With PBEsol, we obtain for Sn3Ge5 in I-42m a density of 6.901 g/cc, a mean NN distance of 2.717 Å, a lattice constant a of 7.583 Å, an average bond length from Sn to its 6 closest atoms of 2.892 Å and an average bond length from Ge to its 6 closest atoms of 2.845 Å.
Calculations on Ba2SiTe4 in P2_1, monoclinic with r2SCAN yield a theoretical VBM–CBM gap of 1.60 eV.
With r2SCAN + SOC, we obtain for electrons in Y2(CN2)3 in R-3c, rhombohedral a 300 K Seebeck coefficient when doped to 1e+18 carriers per cubic centimeter of -682 μV/K, a 300 K Seebeck coefficient when doped to 1e+19 carriers per cubic centimeter of -484 μV/K, a 300 K Seebeck coefficient when doped to 1e+20 carriers per cubic centimeter of -288 μV/K and a 300 K Seebeck coefficient when doped to 1e+21 carriers per cubic centimeter of -114 μV/K.
Calculations on AuGa4Sb in R-3m, rhombohedral (using the AuSn4Sb cell parameters) with HSE06 yield a theoretical VBM–CBM gap of 0.00 eV.
With r2SCAN, we obtain for NiRh4Ga3 in Pmmm, orthorhombic an electron occupation of the 4p subshell per gallium atom of 2.1 and a Ga 4p-band center vs. E_F (occupied states) of -4.55 eV.
With r2SCAN, we obtain for BaPtGe3 in I4mm, tetragonal an incompressibility of 84 GPa.
With r2SCAN, we obtain for TaRh6Pt5 in Cmmm a N(E_F) of 1.07 per eV per atom.
Calculations on Hf3ZrCN3 in Pm-3m with r2SCAN yield a N_5d(E_F) of Hf in states/(eV·Hf atom) of 0.37, a N_4d(E_F) of Zr in states/(eV·Zr atom) of 0.54, a N_2p(E_F) of C in states/(eV·C atom) of 0.12 and a N_2p(E_F) of N in states/(eV·N atom) of 0.095.